Computed values

Ca2PbTiO6 (P21/c, No. 14), face: (0 0 1) by r²SCAN → surface energy γ of the (001) face with its energetically favored termination 0.87 J m⁻²
Zr3O (P6322, No. 182), face: (0 0 1) by r²SCAN → surface energy γ of the (001) face with its energetically favored termination 1.68 J m⁻²